DFT results

1. Ti₂BiO in I4/mmm, #139: DFT-r2SCAN net magnetic moment 0.7 μB per formula unit
2. BaMnON in P3₁, #144: r2SCAN+rVV10 magnetic moment 0.00 μB/formula unit